Calculated properties

| crystal | space group | system | functional | remark | result |
|---|---|---|---|---|---|
| Ag8In | I4/mmm | - | PET-OMat-S (machine-learned potential) | - | wavenumber of the lowest-lying optical phonon at the Brillouin zone centre (negative if imaginary) 76.12 cm^-1 |
| Fm-3m YSe(100) on F-43m TiPtSn(100) | - | - | r2SCAN+rVV10 with HSE06 band edges | this method failed a lab check: a barrier's change between two metals on one substrate | electron injection barrier 0.672 eV; hole injection barrier 0.533 eV |
| TiPt12Ga3 | P4/mmm | - | DFT-r2SCAN | - | bulk modulus 242 GPa |
| Y2CoNi3Ge4 | P-4m2 | - | DFT-r2SCAN | - | slope of ln(magnetic moment) vs. ln(volume) 1.57; bulk modulus −V(∂P/∂V) 130 GPa |
| MnNiGe | P63/mmc | parallel spins | DFT-PBEsol | - | magnetic moment 0.87 μ_B/atom |
| MnZr2S4 | Cm | - | DFT-r2SCAN | - | Mn 3d contribution to N(E_F) in states per eV per Mn atom 0.37; Zr 4d contribution to N(E_F) in states per eV per Zr atom 0.52; S 3p contribution to N(E_F) in states per eV per S atom 0.047 |
| Hg2CdO2(SO4) | P-1 | - | DFT-r2SCAN | - | Hg 5d PDOS per atom integrated over occupied states 9.7; DOS-weighted average of E − E_VBM over occupied Hg 5d states -5.31 eV; Cd 4d PDOS per atom integrated over occupied states 9.9; DOS-weighted average of E − E_VBM over occupied Cd 4d states -6.28 eV; S 3p PDOS per atom integrated over occupied states 1.2; DOS-weighted average of E − E_VBM over occupied S 3p states -6.38 eV |
| Ni3Cr2O8 | C2221 | - | r2SCAN+U shifted to the HSE06 gap | - | static refractive index n(0) 2.50; high-frequency dielectric constant 6.24; n(589 nm) 3.27; long-wavelength birefringence 0.093; birefringence at a wavelength of 589 nm 0.757; direct absorption edge (α = 1 μm⁻¹) 1.90 eV |
| Sn2Si2Ge | R3m | -2.4% axial strain in the [0001] direction | LAK | - | mean density of states in a window of roughly ±0.2 eV centred on E_F 0.025 states/eV per atom |
| MnAl0.5Ir0.5 | P4/mmm | random alloy | DFT-r2SCAN | - | V/N 13.9 Å^3/atom |
| Cr5Ga | Cmmm | - | DFT-r2SCAN | - | optical reflectivity R at 450 nm 49 %; optical reflectivity R at 550 nm 48 %; optical reflectivity R at 633 nm 50 %; optical reflectivity R at 650 nm 50 % |
| Sc8CN3S4 | R-3m | - | DFT-r2SCAN | - | resistivity–mean free path product along the worst axis 25.7 ×10⁻¹⁶ Ω m² |
| amorphous Al49Si34La17 oxynitride with 8% N | - | - | r2SCAN+rVV10 | a learned potential made the glass | minimum thermal conductivity at 300 K (Cahill-Pohl model) 1.1 W/mK; Cahill minimum lattice thermal conductivity κ_min at high temperature 1.3 W/mK; longitudinal elastic wave speed 6.22 km s⁻¹; shear-wave velocity V_S 3.33 km s⁻¹ |
| Fr2AmF6 | P-3m1 | - | DFT-r2SCAN | - | E_f -3.34 eV/atom |
| Ca2BiNiO6 | P21/m | - | r2SCAN+U | - | site-resolved magnetic moment (Ni) 1.30 μ_B |
| ScWB4 | Immm | - | DFT-r2SCAN | - | d_NN(B–B) 1.74 angstrom; nearest-neighbour Sc–B distance 2.42 angstrom; nearest-neighbour W–B distance 2.43 angstrom |